Simulation summary

| Compound | Functional | Result |
|---|---|---|
| Pd on Ag(111) at 150 °C | PBE | d-band centroid -1.62 eV; energy change of the most favourable swap with the second atomic layer -0.39 eV; metal–CO stretching frequency for on-top CO 426 cm^-1; C–O stretching mode of atop-bound CO 2052 cm^-1 |
| Pd(111) surface at a temperature of 150 °C | RPBE | d-band centroid -1.72 eV; energy change of the most favourable swap with the second atomic layer 0.00 eV |
| Ir3Zn/Os/Ir(111) at +2% strain, 210 °C | RPBE | d-band centroid -1.96 eV; energy change of the most favourable swap with the second atomic layer 0.60 eV; E_ads,CO -1.83 eV |